According to r2SCAN+rVV10, C20H24CoN14O4 in #2 has a unit-cell volume (Z = 1) of 584.6 Å³ and a volume per atom of 9.280 Å³.
According to r²SCAN, Ti5GaSi2 in #140 has a volume of the conventional unit cell of 504.0 Å³ and a number of formula units Z of 4.
According to PET-MAD-S 1.6 (machine-learned potential), TaMo7 in #123 has a unit cell volume (8 atoms) of 128.0 Å³.
At the r²SCAN level, Sr2UCdO6 in #225 shows a cell volume (Z = 4) of 621.3 Å³.
At the PET-MAD-S 1.6+D3(BJ) (machine-learned potential) level, chalcopyrite AuInSe2 shows a unit cell volume of 431.3 Å³ and a number of formula units Z of 4.
At the MACE-MPA-0 (machine-learned potential) level, Pd2AsSe in #14 shows a cell volume (16 atoms) of 294.2 Å³.
According to PBE+U, Eu2Au5C4 in #69 has a volume of the conventional unit cell (44 atoms) of 743.2 Å³.
According to GGA-PBEsol, Al3P2As in P3m1 has a unit cell volume of 127.5 Å³ and a number of formula units Z of 1.
At the GGA-PBEsol level, TiTaAgCu2 in I4mm shows a volume of the unit cell (10 atoms) of 146.5 Å³.
At the r²SCAN level, LaLuAl2O6 in #123 shows a cell volume V of 103.1 Å³ and a number of formula units Z of 1.
At the GGA-PBEsol level, HfWO4 in #129 shows a cell volume V of 121.9 Å³ and a number of atoms in the cell of 12.
At the HISS level, Pt3Cu2 in #166 shows a cell volume V (hexagonal axes) of 209.3 Å³ and a number of formula units Z of 3.
According to PET-OMat-S (machine-learned potential), SnHgS2 in P3m1 has a cell volume (4 atoms) of 123.2 Å³.
According to GGA-PBEsol, Si4GeC2Sn in #6 has a unit cell volume (8 atoms) of 128.8 Å³ and a volume per atom of 16.10 Å³.
At the r²SCAN level, Y3Ru2Pt in #123 shows a unit cell volume (Z = 1) of 120.0 Å³.
According to r²SCAN, Sr3Au4 in #71 has a volume of the conventional unit cell of 392.8 Å³, a number of formula units Z of 2 and a volume per atom of 28.06 Å³.
At the HSE level, BaSnZnSb2 in #36 shows a cell volume of 632.2 Å³ and a number of formula units Z of 4.
At the MACE-MPA-0 (machine-learned potential) level, zincblende boron arsenide shows a unit cell volume of 111.0 Å³ and a number of formula units Z of 4.
At the r²SCAN level, In2BiSb in P-4m2 shows a unit cell volume of 147.6 Å³, a number of formula units Z of 1 and a volume per atom of 36.90 Å³.
According to r²SCAN, YOs2 in #227 has a unit cell volume of 429.6 Å³, a number of formula units Z of 8 and a volume per atom of 17.90 Å³.
At the TM level, RbP3 in #140 shows a volume of the unit cell (Z = 4) of 507.3 Å³.
At the GGA-PBE level, Sc2Cr5C4 in #55 shows a cell volume V (Z = 2) of 218.0 Å³.
At the GGA-PBEsol level, PtNi5 in #10 shows a cell volume V of 67.47 Å³, a number of formula units Z of 1 and a volume per atom of 11.25 Å³.
According to PET-OMat-S+D3(BJ) (machine-learned potential), Ba4Hf3ZrS12 in P-1 has a unit cell volume of 486.3 Å³ and a number of formula units Z of 1.
At the GGA-PBEsol level, wolframite-type gallium tantalate in #13 shows a unit cell volume of 127.7 Å³ and a number of formula units Z of 2.
At the BLYP level, trinickel boride (Ni3B) in #62 shows a cell volume V of 158.6 Å³ and a number of formula units Z of 4.
At the r²SCAN level, gadolinium borate (GdBO3) in #62 shows a unit cell volume of 221.6 Å³ and a number of formula units Z of 4.
At the r2SCAN+rVV10 level, Na3La2CeTe6 in #12 shows a cell volume V of 814.1 Å³ and a number of atoms in the cell of 24.
At the r²SCAN level, PbGeO4 in #60 shows a cell volume V (Z = 4) of 276.0 Å³.
At the GGA-PBEsol level, hexagonal diamond silicon in #194 shows a unit cell volume of 80.07 Å³ and a number of atoms in the cell of 4.
According to HSE12+SOC, Ag2HgGeS2Te2 in #42 has a unit cell volume of 884.6 Å³ and a number of formula units Z of 4.
According to vdW-DF-C09, MgHf2Sn in #123 has a unit cell volume of 83.29 Å³ and a number of atoms in the cell of 4.